Computed values

Q: What does r2SCAN give for tetragonal RhSbO4 [I41md, No. 109]?
A: The nearest neighbours (Sb–O) is 1.97 Å and the nearest neighbours (Rh–O) is 2.01 Å.

Task: estimate the r2SCAN result for Ga-jadeite (NaGaSi2O6).
Answer: nearest neighbours (Si–O) 1.60 Å, nearest neighbours (Ga–O) 1.92 Å and nearest neighbours (Na–O) 2.37 Å

Q: What does r2SCAN give for Pd2Cu7 [P-31m]?
A: The nearest neighbours (Cu–Cu) is 2.50 Å and the nearest neighbours (Pd–Pd) is 2.61 Å.

Q: What does r2SCAN give for orthorhombic Ca3Ir2Ge2 [Pbcm, No. 57]?
A: The nearest neighbours (Ir–Ge) is 2.49 Å, the nearest neighbours (Ca–Ir) is 2.94 Å and the nearest neighbours (Ca–Ge) is 2.98 Å.

Task: estimate the r2SCAN result for tetragonal YMn9Si4 [I4/mcm, No. 140].
Answer: nearest neighbours (Mn–Si) 2.37 Å, nearest neighbours (Mn–Mn) 2.39 Å and nearest neighbours (Y–Mn) 3.28 Å

Task: estimate the r2SCAN result for orthorhombic CsPtSn2 [Cmcm, No. 63].
Answer: nearest neighbours (Pt–Sn) 2.73 Å and nearest neighbours (Cs–Sn) 3.83 Å

Q: What does r2SCAN give for tetragonal CaAgInF6 [P42nm, No. 102]?
A: The nearest neighbours (In–F) is 2.08 Å, the nearest neighbours (Ca–F) is 2.24 Å and the nearest neighbours (Ag–F) is 2.37 Å.

Q: What does r2SCAN give for monoclinic Pd3Pt2Zn2 [C2/m, No. 12]?
A: The nearest neighbours (Pd–Zn) is 2.63 Å and the nearest neighbours (Pt–Zn) is 2.63 Å.

Task: estimate the r2SCAN result for tetragonal MnNi12Ge3 [P4/mmm, No. 123].
Answer: nearest neighbours (Ni–Ge) 2.48 Å, nearest neighbours (Ni–Ni) 2.48 Å and nearest neighbours (Mn–Ni) 2.50 Å

Task: estimate the r²SCAN+U result for BaNi2F6 [P-31m].
Answer: nearest neighbours (Ni–F) 2.01 Å and nearest neighbours (Ba–F) 2.60 Å

Q: What does r2SCAN give for orthorhombic Ba5TiN4F2 [Amm2, No. 38]?
A: The nearest neighbours (Ti–N) is 1.96 Å, the nearest neighbours (Ba–N) is 2.57 Å and the nearest neighbours (Ba–F) is 2.71 Å.

Task: estimate the r2SCAN result for monoclinic La4MgCo [C2/c, No. 15].
Answer: nearest neighbours (La–Co) 2.71 Å and nearest neighbours (La–Mg) 3.42 Å

Q: What does r2SCAN give for Ca3Au4Al4 [I-43m]?
A: The nearest neighbours (Au–Al) is 2.45 Å and the nearest neighbours (Ca–Au) is 3.22 Å.

Q: What does r2SCAN give for monoclinic CuNpO4 [P21/c, No. 14]?
A: The nearest neighbours (Np–O) is 1.88 Å and the nearest neighbours (Cu–O) is 1.92 Å.

Q: What does r²SCAN+U give for tetragonal Ag2MnF6 [P42/mnm, No. 136]?
A: The nearest neighbours (Mn–F) is 1.82 Å and the nearest neighbours (Ag–F) is 2.35 Å.

Q: What does r²SCAN+U give for NaMo3O4(PO4)3 [P-1]?
A: The nearest neighbours (P–O) is 1.52 Å, the nearest neighbours (Mo–O) is 1.67 Å and the nearest neighbours (Na–O) is 2.35 Å.

Task: estimate the r²SCAN+rVV10 result for orthorhombic Y3BiTe2 [Immm, No. 71].
Answer: nearest neighbours (Y–Te) 3.09 Å and nearest neighbours (Y–Bi) 3.10 Å

Task: estimate the r²SCAN+rVV10 result for orthorhombic La3GeSe2 [Immm, No. 71].
Answer: nearest neighbours (La–Ge) 3.03 Å and nearest neighbours (La–Se) 3.07 Å

Task: estimate the r2SCAN result for orthorhombic Ti2AgAu [Pmma, No. 51].
Answer: nearest neighbours (Ti–Au) 2.71 Å and nearest neighbours (Ti–Ag) 2.76 Å

Q: What does r2SCAN give for ScCoPdAl [F-43m]?
A: The nearest neighbours (Co–Al) is 2.68 Å, the nearest neighbours (Sc–Co) is 2.68 Å and the nearest neighbours (Sc–Pd) is 2.68 Å.

Q: What does r2SCAN give for Ba2AgAu4In3 [P-4m2]?
A: The nearest neighbours (Au–In) is 2.76 Å, the nearest neighbours (Ag–Au) is 2.82 Å and the nearest neighbours (Ba–Au) is 3.68 Å.

Task: estimate the r2SCAN result for triclinic SrZnOsO5 [P-1, No. 2].
Answer: nearest neighbours (Os–O) 1.87 Å, nearest neighbours (Zn–O) 1.90 Å and nearest neighbours (Sr–O) 2.48 Å

Q: What does r²SCAN+rVV10 give for KLiPaCl6 [P-31c]?
A: The nearest neighbours (Li–Cl) is 2.58 Å, the nearest neighbours (Pa–Cl) is 2.65 Å and the nearest neighbours (K–Cl) is 3.08 Å.

Task: estimate the r²SCAN+rVV10 result for orthorhombic Ba3Pd2P3 [Cmcm, No. 63].
Answer: nearest neighbours (P–P) 2.25 Å, nearest neighbours (Pd–P) 2.51 Å, nearest neighbours (Ba–Pd) 3.19 Å and nearest neighbours (Ba–P) 3.20 Å